Calculated properties

[PET-OMAD-S (machine-learned potential)] tetragonal TiMo2 (I4/mmm, no. 139) (remark: without LO-TO splitting): ω_max(Γ) = 275 cm⁻¹